Simulation summary

We ran r2SCAN on double perovskite Sr2GdSbO6 and found that its effective mass of electrons along the crystallographic b axis is 0.45 m0, its electron m* at 2° relative to the a axis is 0.47 m0 and its electron effective mass at 2° from c* is 0.54 m0.
When TiO2(101) [I4_1/amd]/trigonal Pr2O3(0001) is calculated with r2SCAN+rVV10, the work of separation is 1.73 J/m², the minimum interfacial distance is 1.83 Å and the interface dipole potential step ΔV is 1.33 eV.
When triclinic C2H16N2Na4O16P4Zn in No. 2 is calculated with r2SCAN+rVV10, the energy offset between the first and second valence bands is 0.02 eV.
When a (110) slab of cubic barium iron tantalate in No. 225 (top layer half a layer of O, then Ba2FeTaO2, from the bulk band edges) is calculated with HSE06, the conduction band minimum below the vacuum level is 3.69 eV.
We ran r2SCAN on cubic NaCeIrH6 in No. 216 and found that its magnetic moment is 0.00 μB/atom.
When tetragonal Pt6SnBi in No. 123 is calculated with r2SCAN, the shear modulus μ is 37.3 GPa, the Young's modulus E is 105 GPa, the Poisson's coefficient ν is 0.41, the theoretical density is 18.3 g/cm^3, the bulk modulus under hydrostatic loading is 196 GPa and the universal anisotropic index is 0.09.
We ran rev-vdW-DF2 on tetragonal PdCu2Al3 in No. 123 and found that its atomic volume is 13.6 Å3/atom.
We ran r2SCAN on hexagonal La3PdCu2In3 in No. 189 and found that its ωp is 2.94 eV, its rms band velocity at the Fermi level is 3.67 ×10⁵ m/s, its interconnect figure of merit ρλ is 21.8 ×10⁻¹⁶ Ω m², its minimum unscreened plasma frequency is 2.24 eV, its maximum plasma energy ħω_p is 3.99 eV and its electrical resistivity times electron mean free path (ρ·λ) for transport along the best axis is 11.8 ×10⁻¹⁶ Ω m².
We ran Boltzmann equation in r2SCAN on orthorhombic ordered Ge0.5Si0.5O2 in No. 65 (temperature: 300, grain: 20) and found that its κl,avg (300 K, phonon BTE, r2SCAN) is 52.34 W m-1 K-1, its r2SCAN BTE phonon thermal conductivity κph in the direction of poorest heat conduction at 300 K is 40.62 W m-1 K-1, its lattice thermal conductivity anisotropy ratio κ_max/κ_min at 300 K (BTE, r2SCAN) is 1.67, its average phonon linewidth-to-frequency ratio at 300 K from the Boltzmann transport equation with r2SCAN is 0.69 %, its off-diagonal share of the lattice thermal conductivity at 300 K from r2SCAN Boltzmann transport is 0.69 % and its direction-averaged κL (r2SCAN, 300 K, 20 nm grains) is 15.0 W m-1 K-1.
When CB electrons in monoclinic Mg2TiTa2N6 in No. 12 is calculated with r2SCAN with spin–orbit coupling (remark: The undoped crystal's own electrons and holes change the coefficient by 10 μV/K or more up to 10¹⁸ per cm³ at 900 K, and the second set's often at heavier doping and lower temperature too. Those values hang on the gap, and on giving electrons and holes the same relaxation time. r2SCAN usually makes a gap too narrow. HSE06 gives these bands a gap of 1.65 eV), the 600 K Seebeck coefficient when doped to 1e+18 carriers per cubic centimeter is -593 μV/K, the 600 K Seebeck coefficient when doped to 1e+19 carriers per cubic centimeter is -398 μV/K, the 600 K Seebeck coefficient when doped to 1e+20 carriers per cubic centimeter is -223 μV/K and the 600 K Seebeck coefficient when doped to 1e+21 carriers per cubic centimeter is -92 μV/K.
We ran r2SCAN on tetragonal Ca2Ag3AlGe4 in No. 115 and found that its Vzz(Ca) is 1.20 ×10²¹ V/m², its Ca quadrupolar asymmetry parameter ηQ is 0.17, its modulus of the calcium nuclear quadrupole coupling e²Qq/h is 1.18 MHz, its highest nuclear quadrupole resonance frequency of calcium is 0.252 MHz, its Vzz(Al) is -1.01 ×10²¹ V/m² and its Al quadrupolar asymmetry parameter ηQ is 0.00.
We ran r2SCAN+rVV10 on orthorhombic C6H6AgClO4 in No. 63 and found that its largest phonon frequency in the Brillouin zone is 3201 cm-1, its centroid of the phonon DOS is 974 cm-1, its Debye temperature ΘD based on the mean phonon frequency ⟨ω⟩ is 1869 K, its max. phononic bandgap width is 1559 cm-1, its ZPE is 181.2 meV atom⁻¹ and its cV(298 K) is 0.689 kJ/(kg K).